First-principles data

Formula & Symmetry & Case & Method & Cleavage energy [J/m^2] \\
\hline
Ga2TeSe & R3m & sheet, 3 layers & r2SCAN+D3(BJ) & 0.28 \\
trigonal ordered Hf0.25Zr0.75Se2 & P-3m1 & 2D sheet, 3-layer & MACE-MPA-0+D3(BJ) (machine-learned potential) & 0.45 \\